DFT results

Sr2TlN [P63/mmc] | r2SCAN+rVV10 | cell volume: 214.4 Å³ | number of atoms in the cell: 8
LiSrAlIn2P4 [P-42m] | PET-OMat-S (machine-learned potential) | cell volume: 228.4 Å³ | number of atoms in the cell: 9
Ga3AlN3P [P3m1] | MACE-MPA-0 (machine-learned potential) | conventional cell volume: 106.2 Å³ | number of formula units Z: 1
RuOsAl2 [Fm-3m] | r²SCAN | unit cell volume (Z = 4): 213.9 Å³
lonsdaleite (C) [P6_3/mmc] | r²SCAN | cell volume V (4 atoms): 22.68 Å³
WO3 [Pbcn] | HSE | volume of the conventional unit cell: 441.7 Å³ | number of atoms in the cell: 32 | volume per atom: 13.80 Å³
NbO [Pm-3m] | LDA | unit cell volume: 71.37 Å³ | number of formula units Z: 3 | volume per atom: 11.89 Å³
LiGe2As3 [Cc] | HSE | unit cell volume (24 atoms): 548.6 Å³ | volume per atom: 22.86 Å³
CuSc2O [R3m] | r²SCAN | unit cell volume (hexagonal axes): 174.7 Å³ | number of atoms in the cell: 12
KPbBr3 [Cmcm] | HSEsol | unit-cell volume (Z = 4): 664.4 Å³
Sn4GeTe5 [R-3m] | r2SCAN+rVV10 | conventional cell volume (hexagonal axes, 30 atoms): 916.8 Å³
AgInS2 [P-4m2] | r²SCAN | cell volume (Z = 1): 98.22 Å³
WSTe [R3m] | r2SCAN+rVV10 | volume of the conventional unit cell (hexagonal axes, Z = 3): 192.2 Å³
SrMgPtSi2 [F222] | TM | cell volume: 378.0 Å³ | number of atoms in the cell: 20
LiYSe2 [P3m1] | HSE | unit-cell volume: 101.0 Å³ | number of formula units Z: 1
LiTlZnO3 [C222_1] | r2SCAN+rVV10 | cell volume (Z = 4): 305.5 Å³
C15 NbCo2 [Fd-3m] | r²SCAN | cell volume (24 atoms): 296.8 Å³ | volume per atom: 12.37 Å³
NaCl-type BaO | GGA-PBE | cell volume V (Z = 4): 173.0 Å³ | volume per atom: 21.63 Å³
HfTi16Sn7O48 [C2/m] | r2SCANh | unit cell volume (144 atoms): 1538 Å³ | volume per atom: 10.68 Å³
Rh | GGA-PBEsol | cell volume: 54.02 Å³ | number of atoms in the cell: 4 | volume per atom: 13.50 Å³
TaSnS2Se2 [P3m1] | optB88-vdW | unit cell volume: 139.7 Å³ | number of atoms in the cell: 6
Cu [Fm-3m] | SCAN | cell volume: 45.28 Å³ | number of atoms in the cell: 4
Ir2MnGa [P4/mmm] | HSE | unit cell volume: 56.19 Å³ | number of atoms in the cell: 4
AuPd4 [Immm] | GGA-PBEsol | unit cell volume: 150.3 Å³ | number of formula units Z: 2